Calculated properties

InRh2Ta [No. 47] by DFT-r2SCAN -> imaginary part of the interband dielectric function at 0.5 eV 47, imaginary part of the interband dielectric function at 0.75 eV 21, imaginary part of the interband dielectric function at 1 eV 18, imaginary part of the interband dielectric function at 1.25 eV 15, imaginary part of the interband dielectric function at 1.5 eV 16, imaginary part of the interband dielectric function at 2 eV 18
K2Mg2O7Si2 [No. 162], 300 K by DFT-r2SCAN -> cutoff frequency for 50% of the phonon heat transport in 100 nm grains 141 cm^-1, cutoff frequency for 90% of the phonon heat transport in 100 nm grains 431 cm^-1
film of Ti5Se4(110) (I4/m) on HoMg(100) (Pm-3m) by r2SCAN+rVV10 -> ideal work of separation 1.68 J/m2, shortest nearest-neighbour distance across the interface 2.77 Å, ΔΦ (film relative to the substrate) 0.51 eV
AlHfPt [No. 157], neutral aluminum-site vacancy, periodic cell with 27 atoms by DFT-r2SCAN -> mean radial shift ⟨Δr⟩ of the defect's first neighbours (negative if inward) -0.023 Å, displacement d_max of the most displaced host atom 0.153 Å
Cmc21 Ca3Ti2O7(100) on Pnma Ca2GeO4(010) by r2SCAN+rVV10 with HSE06 band edges -> VBM of the film relative to the substrate 1.39 eV, CBM of the film relative to the substrate -0.03 eV
chalcopyrite MgP2Sn by DFT-r2SCAN -> formation energy relative to the convex hull 0.0 meV/atom, atomisation energy per atom 3.35 eV atom⁻¹, crystal density 3.40 g/cm3, SOC-corrected formation energy -0.413 eV atom⁻¹
GeSe3Sr [No. 12] by r2SCAN+rVV10 -> formation energy relative to the convex hull 63 meV/atom, atomisation energy per atom 3.91 eV atom⁻¹, crystal density 4.79 g/cm3
Cu2GeMgS2Te2 [No. 42] by SevenNet-l3i5 (machine-learned potential) -> lowest Γ-point phonon frequency excluding acoustic modes (imaginary reported as negative) 43.31 cm^-1
AgCu [No. 141] by PBEsol+SOC -> D(E) averaged from about 0.2 eV below to about 0.2 eV above EF 0.285 states/eV per atom
ZrWCoSi2 [I-4m2], +1.5% biaxial strain in the (110) plane by DFT-r2SCAN -> lowest Γ-point phonon frequency excluding acoustic modes (imaginary reported as negative) 118.6 cm^-1
ordered WSe1.5S0.5 [No. 156], temperature: 300 by r2SCAN+rVV10 -> highest principal lattice thermal conductivity (LTC) at 300 K from an r2SCAN phonon BTE calculation 69.68 W m-1 K-1, isotopically pure average lattice thermal conductivity at 300 K (r2SCAN, BTE) 50.77 W m-1 K-1, fractional four-phonon contribution to the inverse lifetime of heat-carrying phonons at 300 K from Boltzmann transport theory at the r2SCAN level 2.4 %, phonon MFP at 50% of cumulative κL at 300 K from the Boltzmann transport equation with r2SCAN 178.4 nm, lattice thermal conductivity along the a axis at 300 K from the Boltzmann transport equation with r2SCAN 69.68 W m-1 K-1, phonon thermal conductivity along b at 300 K from r²SCAN Boltzmann transport calculations 69.68 W m-1 K-1
AgMgRbTe2 [No. 119] by DD-r2SCANH -> calculated direct band gap 3.018 eV